Zn5In2Se8 (I-4m2); hybrid DFT (HSE06); volume of the unit cell (Z = 2): 755.1 Å³
MgPd2Sb (Fm-3m); r2SCAN-L; volume of the unit cell: 277.8 Å³; number of atoms in the cell: 16
LiTiO3 (P4mm); r2SCAN+rVV10; volume of the unit cell: 57.38 Å³; number of formula units Z: 1
NiRhTe (F-43m); DFT-PBEsol; volume of the unit cell: 207.4 Å³; number of formula units Z: 4
HfZrMoRh (P4mm); DFT (LDA); volume of the unit cell: 67.81 Å³; number of atoms in the cell: 4
3R-TaS2 (R3m); r2SCAN+rVV10; volume of the unit cell (hexagonal axes): 176.8 Å³; number of atoms in the cell: 9
Sn2TeS (P21/m); r2SCAN+rVV10; volume of the unit cell: 229.4 Å³; number of formula units Z: 2
AgPdSn₂ intermetallic (P4/mmm, no. 123); DFT-PBEsol; volume of the unit cell: 79.19 Å³; number of formula units Z: 1
BaSi₃In (Fmm2, no. 42); DFT-PBEsol; volume of the unit cell: 448.5 Å³; number of atoms in the cell: 20
Ti4FeNi (Cmmm); EAM (force field); volume of the unit cell (12 atoms): 182.9 Å³; volume per atom: 15.24 Å³
Mg8Ti3SiO16 (P-4m2); DFT (r2SCAN); volume of the unit cell (Z = 1): 286.2 Å³
rutile SnO2 (P42/mnm); PBE+D3; volume of the unit cell (6 atoms): 74.78 Å³
CsFe4Se4 (Amm2); DFT (r2SCAN); volume of the unit cell (18 atoms): 484.6 Å³; volume per atom: 26.92 Å³
Li₃FeV(PO₄)₂F₂ (P-1, no. 2); r2SCAN+U; volume of the unit cell (Z = 1): 177.5 Å³; volume per atom: 10.44 Å³
GdSc₅TeO₁₂ (P1, no. 1); DFT-PBEsol; volume of the unit cell (19 atoms): 222.5 Å³
Hf3RhB4 (Pmmm); DFT (r2SCAN); volume of the unit cell (Z = 1): 93.68 Å³
zirconium silicon sulfide (ZrSiS) (P4/nmm, no. 129); revPBE+D3; volume of the unit cell: 97.50 Å³; number of formula units Z: 2
Y5Al2Te (I4/mcm); DFT (r2SCAN); volume of the unit cell: 872.3 Å³; number of formula units Z: 4
Ta₄CoCuAl₄ intermetallic (Amm2, no. 38); HSE12; volume of the unit cell (20 atoms): 308.5 Å³
PtGa (Pnma); DFT (r2SCAN); volume of the unit cell (Z = 4): 134.2 Å³
silver selenide AgSe (Fm-3m, no. 225); DFT (LDA); volume of the unit cell: 153.3 Å³; number of atoms in the cell: 8
MgYPd₂ intermetallic (P4/mmm, no. 123); r2SCAN+D3(BJ); volume of the unit cell (4 atoms): 73.18 Å³
ordered Sn₀.₁Si₀.₄Ge₀.₅ (I-4, no. 82); GFN1-xTB (tight binding); volume of the unit cell: 477.0 Å³; number of atoms in the cell: 20
spinel manganese orthotitanate (Fd-3m, no. 227); DFT-PBEsol (remark: not the ground state); volume of the unit cell: 630.9 Å³; number of atoms in the cell: 56